Computed values

Q: What does HSE12s give for MgMnO2 (P4/mmm) (remark: not the ground state)?
A: The net magnetic moment is 5.0 μB per formula unit.

Q: What does DFT (r2SCAN) give for rhombohedral AlGaN₂ (R3̄m)?
A: The net magnetic moment is 0.00 μB per formula unit.

Q: What does DFT (r2SCAN) give for tetragonal B₂CaFe₂ (I4/mmm)?
A: The net magnetic moment is 0.00 μB per formula unit.

Task: estimate the hybrid DFT (HSE06) result for monoclinic Cr₂MnO₈Ta (Cm) (remark: another spin order may be lower).
Answer: net magnetic moment 8.00 μB per formula unit

Task: estimate the DFT (LDA) result for MnNi2Si (Fm-3m).
Answer: net magnetic moment 3.61 μB per formula unit

Q: What does DFT (r2SCAN) give for tetragonal Ni₂Pu₂Sn (P4/mbm)?
A: The net magnetic moment is 0.00 μB per formula unit.

Q: What does DFT (r2SCAN) give for MnZnAl (I4mm)?
A: The net magnetic moment is 0.00 μB per formula unit.

Q: What does r2SCAN+U give for FeVF8 (C2/m)?
A: The net magnetic moment is 0.00 μB per formula unit.